Simulation summary

Calculations on ZnCu2Y in P6_3/mmc with DFT-r2SCAN yield a volume of the conventional unit cell of 136.0 Å³, a number of formula units Z of 2 and a volume per atom of 17.00 Å³. Calculations on Cu3Ga5As2Se6 in P-42m with DFT-HSE06 yield a volume of the conventional unit cell (Z = 2) of 716.2 Å³. Calculations on KNa2PO4 in I-42m with MACE-MPA-0 (machine-learned potential) yield a cell volume V of 234.1 Å³ and a number of atoms in the cell of 16. Calculations on Ti3Ni2Ga in P4/mmm with MS-B86bl yield a conventional cell volume of 85.10 Å³ and a number of formula units Z of 1. With r2SCAN+D4, we obtain for Cr3C2 in Pnma a unit cell volume (Z = 4) of 176.6 Å³. Calculations on Ir6VNb in P-6m2 with DFT-PBEsol yield a cell volume (Z = 1) of 113.2 Å³. Calculations on IrRu in P4/nmm with revTPSS yield a conventional cell volume of 55.13 Å³, a number of formula units Z of 2 and a volume per atom of 13.78 Å³. Calculations on GeC11 in P-6m2 with rev-vdW-DF2 yield a unit-cell volume (12 atoms) of 124.2 Å³. Calculations on C4H9NO2Se in P-1 with rVV10 yield a conventional cell volume of 305.9 Å³, a number of atoms in the cell of 34 and a volume per atom of 8.998 Å³. Calculations on NiPt3Si8 in Pm-3m with DFT-r2SCAN yield a unit cell volume of 183.1 Å³, a number of atoms in the cell of 12 and a volume per atom of 15.26 Å³. Calculations on NiPd2Ta in I4/mmm with SevenNet-0 (machine-learned potential) yield a volume of the conventional unit cell (8 atoms) of 116.6 Å³. With DFT-r2SCAN, we obtain for Sr2Si5N8 in Pmn2_1 a cell volume V (Z = 2) of 362.4 Å³ and a volume per atom of 12.08 Å³. Calculations on ScTeI in Pmmn with vdW-DF3-opt2 yield a volume of the conventional unit cell of 197.1 Å³ and a number of atoms in the cell of 6. Calculations on BaSr2Pt3 in Cmcm with r2SCAN+rVV10 yield a unit cell volume of 645.8 Å³ and a number of atoms in the cell of 24. Calculations on Sc2ThCaSi2 in P2_1/m with DFT-r2SCAN yield a unit cell volume (Z = 2) of 287.5 Å³. With DFT-PBEsol, we obtain for Hg3Cd2Se2Te3 in Cm a unit cell volume of 642.6 Å³ and a number of formula units Z of 2.